Calculated properties

Crystal	Symmetry	Theory	Remark	Result
Ba2Ag3Se2S2	I4/mmm	PBEsol	-	cell volume V (18 atoms) 433.3 Å³; volume per atom 24.07 Å³
Y4AuZn	P4/mmm	r²SCAN+D3(BJ)+SOC	-	cell volume V (Z = 1) 157.9 Å³
In$_2$AsPSe$_6$Te$_2$	P1	PBEsol	-	cell volume V (Z = 1) 350.3 Å³
Mg$_5$Sn$_3$(CN$_2$)$_2$N$_6$	R$\bar{3}$m	PBEsol	-	cell volume V (hexagonal axes) 658.2 Å³; number of atoms in the cell 60
RbMgCoCl$_5$	C2/c	r²SCAN+U+rVV10	-	cell volume V 830.4 Å³; number of formula units Z 4; volume per atom 25.95 Å³
FePd	P6$_3$/mmc	PBEsol	-	cell volume V 52.98 Å³; number of formula units Z 2
V$_3$CuAg	Cmcm	HSE06	-	cell volume V (Z = 4) 275.1 Å³
Lu2O3	P-3m1	PBEsol+D3	-	cell volume V (Z = 1) 61.92 Å³
Pt$_2$CdGe	Pmmn	r2SCAN	-	cell volume V 146.9 Å³; number of atoms in the cell 8
HfZrCo$_4$	P$\bar{3}$m1	PBEsol	-	cell volume V 157.4 Å³; number of formula units Z 2
SiO$_2$	R$\bar{3}$	r2SCAN	-	cell volume V (hexagonal axes) 965.5 Å³; number of formula units Z 18
CsHgBr$_3$	P6$_3$/mmc	PET-OMat-S (machine-learned potential)	-	cell volume V (Z = 2) 384.3 Å³; volume per atom 38.43 Å³
LaCrB4	Pbam	r2SCAN	-	cell volume V (24 atoms) 264.2 Å³
SnWO$_5$	I4mm	PW91	-	cell volume V 271.5 Å³; number of formula units Z 2
PbMgFeH$_6$	F$\bar{4}$3m	revPBE	-	cell volume V (Z = 4) 350.7 Å³
BeSn2N2	P212121	r²SCAN+rVV10	-	cell volume V 924.0 Å³; number of formula units Z 12
Rb$_5$Mn$_6$F$_{17}$	Immm	r²SCAN+U	-	cell volume V 903.8 Å³; number of formula units Z 2
PdSnS	R3	HSE06	-	cell volume V (hexagonal axes) 694.4 Å³; number of formula units Z 12
ZrTe$_5$	Cmcm	r²SCAN+D3(BJ)	-	cell volume V (Z = 4) 809.8 Å³
NSe2	Im-3	PET-OMat-S+D3(BJ) (machine-learned potential)	-	cell volume V (Z = 12) 806.1 Å³
Sr$_4$Mg$_4$Ga$_3$Sn	Pm	LDA	-	cell volume V (12 atoms) 313.9 Å³
CuTlO$_2$	P6$_3$/mmc	PBE	-	cell volume V 128.9 Å³; number of atoms in the cell 8
AsSBr	P6$_3$mc	r²SCAN+D3(BJ)	-	cell volume V 144.3 Å³; number of formula units Z 2
Mg$_4$Ta$_2$Ni$_3$Pd$_3$	P4/mmm	r2SCAN	-	cell volume V 178.1 Å³; number of formula units Z 1
Nb2Se3	P21/m	PBEsol	-	cell volume V (10 atoms) 195.1 Å³
α-Bi$_2$Se$_3$	-	PET-OMat-S+D3(BJ) (machine-learned potential)	-	cell volume V (hexagonal axes) 425.3 Å³; number of formula units Z 3
HfNi7	P-6m2	r2SCAN	-	cell volume V 92.84 Å³; number of atoms in the cell 8
In$_4$S$_3$Se$_3$	R32	r2SCAN	-	cell volume V (hexagonal axes) 721.1 Å³; number of formula units Z 3; volume per atom 24.04 Å³
Zn$_4$Sn$_2$Te$_3$Se$_3$	C2/m	BEEF-vdW	-	cell volume V 679.6 Å³; number of formula units Z 2
LiFePb2O6	R3	HSE06	doubtful	cell volume V (hexagonal axes, 30 atoms) 359.0 Å³; volume per atom 11.97 Å³
ZnMoO$_4$	I$\bar{4}$	r²SCAN+U	-	cell volume V (12 atoms) 300.8 Å³
GeS$_2$	Pbam	r²SCAN+rVV10	-	cell volume V (Z = 4) 287.5 Å³